formula & symmetry & method & result \\
\hline
Ag$_{4}$Au$_{3}$In$_{2}$ & No. 2 & r2SCAN & field gradient Vzz (In) 2.66 ×10²¹ V/m²; field gradient's asymmetry (In) 0.58; quadrupole coupling size (In) 49.6 MHz; highest NQR line (In) 8.03 MHz \\
ordered Ba$_{1.5}$Sr$_{1.5}$SbN & No. 194 & r2SCAN+rVV10 & field gradient Vzz (Ba) 8.56 ×10²¹ V/m²; field gradient's asymmetry (Ba) 0.93; quadrupole coupling size (Ba) 48.8 MHz; highest NQR line (Ba) 27.7 MHz; field gradient Vzz (Sr) -20.7 ×10²¹ V/m²; field gradient's asymmetry (Sr) 0.10 \\
Y$_{4}$GeAs$_{2}$ & No. 122 & r2SCAN & field gradient Vzz (Y) 1.58 ×10²¹ V/m²; field gradient's asymmetry (Y) 0.97; field gradient Vzz (Ge) 5.26 ×10²¹ V/m²; field gradient's asymmetry (Ge) 0.00; quadrupole coupling size (Ge) 24.9 MHz; highest NQR line (Ge) 4.15 MHz \\
Ba$_{3}$PdAu & No. 12 & r2SCAN & field gradient Vzz (Pd) -3.06 ×10²¹ V/m²; field gradient's asymmetry (Pd) 0.33; quadrupole coupling size (Pd) 48.9 MHz; highest NQR line (Pd) 14.4 MHz \\